Simulation summary

When Zn4FeSe5 [R3m] is calculated with r2SCAN shifted to the HSE06 gap, the theoretical energy difference ΔE (absorption onset minus band gap) is 0.14 eV, the direct optical absorption onset E_onset at 10 μm⁻¹ is 3.93 eV, the absorption coefficient at 589 nm from direct transitions is 0.00 per μm and the ideal solar cell efficiency for a 0.5 μm thick absorber with direct absorption only is 8.9 %.
When ZrSe2 [P6_3mc] is calculated with r2SCAN+rVV10 shifted to the HSE06 gap, the theoretical energy difference ΔE (absorption onset minus band gap) is 0.73 eV, the direct optical absorption onset E_onset at 10 μm⁻¹ is 1.97 eV, the absorption coefficient at 589 nm from direct transitions is 14 per μm and the ideal solar cell efficiency for a 0.5 μm thick absorber with direct absorption only is 13.5 %.
When NaSbSe2 [C2/c] is calculated with r2SCAN+rVV10 shifted to the HSE06 gap, the theoretical energy difference ΔE (absorption onset minus band gap) is 0.32 eV, the direct optical absorption onset E_onset at 10 μm⁻¹ is 1.79 eV, the absorption coefficient at 589 nm from direct transitions is 13 per μm and the ideal solar cell efficiency for a 0.5 μm thick absorber with direct absorption only is 22.3 %.
We ran r2SCAN shifted to the HSE06 gap on KNa2IrO4 [I-4] and found that its theoretical energy difference ΔE (absorption onset minus band gap) is 0.04 eV, its direct optical absorption onset E_onset at 10 μm⁻¹ is 3.39 eV, its absorption coefficient at 589 nm from direct transitions is 3.2 per μm and its ideal solar cell efficiency for a 0.5 μm thick absorber with direct absorption only is 21.6 %.
When NaMnVSe3 [P2_1/m] is calculated with r2SCAN shifted to the HSE06 gap, the theoretical energy difference ΔE (absorption onset minus band gap) is 0.36 eV, the direct optical absorption onset E_onset at 10 μm⁻¹ is 1.15 eV, the absorption coefficient at 589 nm from direct transitions is 14 per μm and the ideal solar cell efficiency for a 0.5 μm thick absorber with direct absorption only is 6.7 %.
We ran r2SCAN shifted to the HSE06 gap on AgInSnS4 [Imma] and found that its theoretical energy difference ΔE (absorption onset minus band gap) is 0.22 eV, its direct optical absorption onset E_onset at 10 μm⁻¹ is 2.75 eV, its absorption coefficient at 589 nm from direct transitions is 6.7 per μm and its ideal solar cell efficiency for a 0.5 μm thick absorber with direct absorption only is 25.1 %.
We ran r2SCAN+rVV10 shifted to the HSE06 gap on Na3BaSr2As2P [Amm2] and found that its theoretical energy difference ΔE (absorption onset minus band gap) is 0.04 eV, its direct optical absorption onset E_onset at 10 μm⁻¹ is 2.32 eV, its absorption coefficient at 589 nm from direct transitions is 4.1 per μm and its ideal solar cell efficiency for a 0.5 μm thick absorber with direct absorption only is 26.0 %.
When CeAgBr6 [P-1] is calculated with r2SCAN+rVV10 shifted to the HSE06 gap, the theoretical energy difference ΔE (absorption onset minus band gap) is 0.02 eV, the direct optical absorption onset E_onset at 10 μm⁻¹ is 1.01 eV and the ideal solar cell efficiency for a 0.5 μm thick absorber with direct absorption only is 30.8 %.
We ran r2SCAN+U+rVV10 shifted to the HSE06 gap on CuFeCl4 [P-42c] and found that its theoretical energy difference ΔE (absorption onset minus band gap) is 0.07 eV, its direct optical absorption onset E_onset at 10 μm⁻¹ is 2.11 eV, its absorption coefficient at 589 nm from direct transitions is 7.6 per μm and its ideal solar cell efficiency for a 0.5 μm thick absorber with direct absorption only is 20.5 %.
When Sr3Mn2VO9 [P2/c] is calculated with r2SCAN+U shifted to the HSE06 gap, the theoretical energy difference ΔE (absorption onset minus band gap) is 0.05 eV, the direct optical absorption onset E_onset at 10 μm⁻¹ is 1.88 eV, the absorption coefficient at 589 nm from direct transitions is 18 per μm and the ideal solar cell efficiency for a 0.5 μm thick absorber with direct absorption only is 31.4 %.
We ran r2SCAN+rVV10 shifted to the HSE06 gap on CsKCa2Bi2 [P4mm] and found that its theoretical energy difference ΔE (absorption onset minus band gap) is 0.23 eV, its direct optical absorption onset E_onset at 10 μm⁻¹ is 2.30 eV, its absorption coefficient at 589 nm from direct transitions is 4.9 per μm and its ideal solar cell efficiency for a 0.5 μm thick absorber with direct absorption only is 24.4 %.
When Be2SnSiAs4 [I-4] is calculated with r2SCAN shifted to the HSE06 gap, the theoretical energy difference ΔE (absorption onset minus band gap) is 0.68 eV, the direct optical absorption onset E_onset at 10 μm⁻¹ is 2.74 eV, the absorption coefficient at 589 nm from direct transitions is 1.3 per μm and the ideal solar cell efficiency for a 0.5 μm thick absorber with direct absorption only is 15.3 %.
We ran r2SCAN+U shifted to the HSE06 gap on Ca2FeMoO6 [C2/m] and found that its theoretical energy difference ΔE (absorption onset minus band gap) is 0.18 eV, its direct optical absorption onset E_onset at 10 μm⁻¹ is 1.50 eV, its absorption coefficient at 589 nm from direct transitions is 0.67 per μm and its ideal solar cell efficiency for a 0.5 μm thick absorber with direct absorption only is 23.0 %.
We ran r2SCAN+rVV10 shifted to the HSE06 gap on Rb3VTe2S2 [Fmm2] and found that its theoretical energy difference ΔE (absorption onset minus band gap) is 0.02 eV, its direct optical absorption onset E_onset at 10 μm⁻¹ is 2.33 eV, its absorption coefficient at 589 nm from direct transitions is 7.0 per μm and its ideal solar cell efficiency for a 0.5 μm thick absorber with direct absorption only is 27.1 %.
We ran r2SCAN+rVV10 shifted to the HSE06 gap on AsTeSe [C2/m] and found that its theoretical energy difference ΔE (absorption onset minus band gap) is 0.14 eV, its direct optical absorption onset E_onset at 10 μm⁻¹ is 1.34 eV, its absorption coefficient at 589 nm from direct transitions is 46 per μm and its ideal solar cell efficiency for a 0.5 μm thick absorber with direct absorption only is 19.7 %.
When K4CdZnGe2 [C2/m] is calculated with r2SCAN shifted to the HSE06 gap, the theoretical energy difference ΔE (absorption onset minus band gap) is 0.41 eV, the direct optical absorption onset E_onset at 10 μm⁻¹ is 1.83 eV, the absorption coefficient at 589 nm from direct transitions is 35 per μm and the ideal solar cell efficiency for a 0.5 μm thick absorber with direct absorption only is 11.9 %.
When Ca2HfS4 [Pbam] is calculated with r2SCAN shifted to the HSE06 gap, the theoretical energy difference ΔE (absorption onset minus band gap) is 0.44 eV, the direct optical absorption onset E_onset at 10 μm⁻¹ is 3.84 eV, the absorption coefficient at 589 nm from direct transitions is 0.00 per μm and the ideal solar cell efficiency for a 0.5 μm thick absorber with direct absorption only is 6.5 %.
When Rb3Sc2CrTe6 [C2/m] is calculated with r2SCAN+rVV10 shifted to the HSE06 gap, the theoretical energy difference ΔE (absorption onset minus band gap) is 0.20 eV, the direct optical absorption onset E_onset at 10 μm⁻¹ is 2.16 eV, the absorption coefficient at 589 nm from direct transitions is 6.9 per μm and the ideal solar cell efficiency for a 0.5 μm thick absorber with direct absorption only is 27.4 %.
When Sr2CuGaO3S [P4/nmm] is calculated with r2SCAN shifted to the HSE06 gap, the theoretical energy difference ΔE (absorption onset minus band gap) is 0.16 eV, the direct optical absorption onset E_onset at 10 μm⁻¹ is 3.97 eV, the absorption coefficient at 589 nm from direct transitions is 0.51 per μm and the ideal solar cell efficiency for a 0.5 μm thick absorber with direct absorption only is 13.2 %.
When Cs2BeCrS4 [Fddd] is calculated with r2SCAN+rVV10 shifted to the HSE06 gap, the theoretical energy difference ΔE (absorption onset minus band gap) is 0.28 eV, the direct optical absorption onset E_onset at 10 μm⁻¹ is 2.66 eV, the absorption coefficient at 589 nm from direct transitions is 0.00 per μm and the ideal solar cell efficiency for a 0.5 μm thick absorber with direct absorption only is 12.4 %.
We ran r2SCAN shifted to the HSE06 gap on LiLa4PdO8 [Cmmm] and found that its theoretical energy difference ΔE (absorption onset minus band gap) is 0.00 eV, its direct optical absorption onset E_onset at 10 μm⁻¹ is 1.40 eV, its absorption coefficient at 589 nm from direct transitions is 22 per μm and its ideal solar cell efficiency for a 0.5 μm thick absorber with direct absorption only is 32.6 %.
We ran r2SCAN+U shifted to the HSE06 gap on Bi2ZnVO6 [Cm] and found that its theoretical energy difference ΔE (absorption onset minus band gap) is 0.66 eV, its direct optical absorption onset E_onset at 10 μm⁻¹ is 4.29 eV, its absorption coefficient at 589 nm from direct transitions is 0.00 per μm and its ideal solar cell efficiency for a 0.5 μm thick absorber with direct absorption only is 2.8 %.
We ran r2SCAN+U shifted to the HSE06 gap on BaYFe4O7 [C2] and found that its theoretical energy difference ΔE (absorption onset minus band gap) is 0.03 eV, its direct optical absorption onset E_onset at 10 μm⁻¹ is 2.13 eV and its ideal solar cell efficiency for a 0.5 μm thick absorber with direct absorption only is 18.6 %.
We ran r2SCAN shifted to the HSE06 gap + spin-orbit coupling on Y3BiS6 [P2_1/m] and found that its theoretical energy difference ΔE (absorption onset minus band gap) is 0.06 eV, its direct optical absorption onset E_onset at 10 μm⁻¹ is 2.54 eV, its absorption coefficient at 589 nm from direct transitions is 0.00 per μm and its ideal solar cell efficiency for a 0.5 μm thick absorber with direct absorption only is 18.9 %.